Formula & Space group & Case & Functional & Electron mass by G0W0, in the lightest direction [mₑ] & Electron mass by G0W0, in the heaviest direction [mₑ] & Assured density-of-states mass of the electrons by G0W0 [mₑ] & Complexity factor of the electrons by G0W0 & Assured complexity factor of the electrons by G0W0 \\
\hline
monoclinic ZnInSbTe & Cc, monoclinic & start: r²SCAN, carriers: electrons & G0W0@r²SCAN & 0.07 & 0.08 & 0.07 & 0.9 & 0.9 \\